Calculated properties

Task: estimate the r²SCAN+U result for Y2ZnMnO6 [P21/c].
Answer: average self-force constant of Y 217 N/m, average self-force constant of Zn 153 N/m, average self-force constant of Mn 465 N/m and average self-force constant of O 191 N/m

Task: estimate the r²SCAN result for orthorhombic As1 F1 O4 Sn1 [Pnma].
Answer: average self-force constant of Sn 464 N/m, average self-force constant of As 804 N/m, average self-force constant of O 296 N/m and average self-force constant of F 126 N/m

Task: estimate the r²SCAN+rVV10 result for 1T-Ta2CS2.
Answer: average self-force constant of Ta 257 N/m, average self-force constant of C 256 N/m and average self-force constant of S 183 N/m

Task: estimate the r²SCAN+rVV10 result for monoclinic Cs2 Ge2 S5 [C2/c].
Answer: average self-force constant of Cs 28 N/m, average self-force constant of Ge 272 N/m and average self-force constant of S 134 N/m

Task: estimate the r²SCAN+U result for Sr2CoSi2O7 [P-421m].
Answer: average self-force constant of Sr 109 N/m, average self-force constant of Co 218 N/m, average self-force constant of Si 746 N/m and average self-force constant of O 290 N/m

Q: What does r²SCAN give for Cu2BeSiSe4 [I-42m]?
A: The average self-force constant of Cu is 76 N/m, the average self-force constant of Be is 95 N/m, the average self-force constant of Si is 215 N/m and the average self-force constant of Se is 156 N/m.

Task: estimate the r²SCAN+rVV10 result for monoclinic H3 O2 [C2/c].
Answer: average self-force constant of H 243 N/m and average self-force constant of O 486 N/m

Task: estimate the r²SCAN+rVV10 result for tetragonal Al2 S2 Se1 [I4_1md].
Answer: average self-force constant of Al 199 N/m, average self-force constant of Se 123 N/m and average self-force constant of S 173 N/m

Q: What does r²SCAN+rVV10 give for BaCaCdSb2 [Cmc21]?
A: The average self-force constant of Ba is 53 N/m, the average self-force constant of Ca is 64 N/m, the average self-force constant of Cd is 68 N/m and the average self-force constant of Sb is 86 N/m.

Task: estimate the r²SCAN result for monoclinic Nd2 O4 [C2/m].
Answer: average self-force constant of Nd 228 N/m and average self-force constant of O 173 N/m

Q: What does r²SCAN+U give for triclinic F2 Fe1 O8 P2 V1 [P-1]?
A: The average self-force constant of Fe is 255 N/m, the average self-force constant of V is 511 N/m, the average self-force constant of P is 928 N/m, the average self-force constant of O is 348 N/m and the average self-force constant of F is 135 N/m.

Task: estimate the r²SCAN result for LiBa4CuO4(CO3)2 [I-42m].
Answer: average self-force constant of Li 27 N/m, average self-force constant of Ba 111 N/m, average self-force constant of Cu 397 N/m, average self-force constant of C 870 N/m and average self-force constant of O 277 N/m